First-principles data

HfZrSiGeO8 (I-4m2); DFT-r2SCAN; density: 6.112 g/cm³; mean distance to the nearest neighbour: 1.756 Å; lattice constant a: 6.652 Å; lattice constant c: 6.120 Å; mean distance from Ge to its 4 nearest neighbours: 1.733 Å; mean distance from Si to its 4 nearest neighbours: 1.632 Å
Fe2Pd (Fd-3m); DFT-r2SCAN; field gradient Vzz (Fe): -8.75 ×10²¹ V/m²; field gradient's asymmetry (Fe): 0.00; field gradient Vzz (Pd): 0.00 ×10²¹ V/m²
GeS4Th (I41/amd); r²SCAN+rVV10; electron effective mass: 0.29 electron masses
C6H8N2O2 (P21/c); sX-LDA; calculated smallest direct gap: 3.017 eV
GaCm3Br3 (Pm-3m); r²SCAN+rVV10; nearest neighbours (Cm–Br): 2.94 Å; nearest neighbours (Ga–Cm): 2.94 Å
Nb3Te8V (P-6m2); r²SCAN+rVV10; formation energy: -0.51 eV per atom
MgTe3Zn2 (P-4m2); DFT-PBEsol; lowest optical phonon at the zone centre (negative if imaginary): 32.20 cm⁻¹; mean lattice thermal conductivity at 300 K: 8.626 W/(m K); lattice thermal conductivity across the c axis at 300 K: 9.786 W/(m K); mean lattice thermal conductivity at 300 K with a single isotope of each element: 8.881 W/(m K)
LiEuPSe4 (Ama2); revPBE; formation energy: -0.87 eV per atom